ZrCo2As2 (#164); DFT (r2SCAN); unit cell volume (Z = 1): 78.09 Å³; volume per atom: 15.62 Å³
MoP2S2 (#164); r2SCAN+rVV10; unit cell volume: 192.9 Å³; number of formula units Z: 2